1. LaZnPO (space group #129), (101) face, 3.6-Å-thick slab: HSEsol+SOC calculated smallest direct gap 2.596 eV [expt.: bulk LaZnPO (P4/nmm): band gap = 1.5 eV (approximate)]
2. Ga6PAs5 (space group Cm), -2% biaxial strain in the (010) plane: PET-OMat-S (machine-learned potential) volume 22.6 Å³ per atom
3. CrVO4-type VPO4 (space group Cmcm): r2SCAN+U calculated band gap 1.50 eV
4. KMnF2Cl2 (space group #123): HSE03 lowest optical phonon at the zone centre (negative if imaginary) 89.50 cm⁻¹
5. non-crystalline Ge13Sb5Se82: r2SCAN+rVV10 (remark: a learned potential made the glass) density 4.356 g/cm³, Young's modulus 12.903 GPa, mean coordination 2.314, mean bond length 2.407 Å, formation energy -0.057 eV/atom
6. Ba2SrSi6O12N2 (space group #147), temp. 600 K: r²SCAN median free path (heat carriers) 2.4 nm, median speed (heat carriers) 2.4 km/s, median lifetime (heat carriers) 1.7 ps
7. RuPS (space group #14): r²SCAN rms displacement at 298 K (Ru, a) 0.047 Å, rms displacement at 298 K (Ru, b) 0.047 Å, rms displacement at 298 K (Ru, c) 0.046 Å, rms displacement at 298 K (P, a) 0.058 Å, rms displacement at 298 K (P, b) 0.056 Å, rms displacement at 298 K (P, c) 0.058 Å
8. CdAl2O4 (space group #111): GGA-PBEsol bulk modulus 109 GPa
9. RbScIn2I6 (space group #146): GGA-PBEsol lowest optical phonon at the zone centre (negative if imaginary) 25.55 cm⁻¹, mean electronic relative permittivity 5.330, long-wavelength refractive index (mean over directions) 2.309
10. Ti4Al2ON (space group P-3m1), (01-11) surface: r²SCAN surface energy 1.92 J/m²
11. Rb2CdThO4 (space group #10): r²SCAN formation energy -2.33 eV per atom
12. BaO6H4 (space group #1): r²SCAN electron density of states mass 1.3 m_e, effective density of conduction states at 300 K 3.8e+19 per cm³, distance to the next conduction band 0.79 eV, hole mass 17 m_e, hole density of states mass 17 m_e, effective density of valence states at 300 K 1.8e+21 per cm³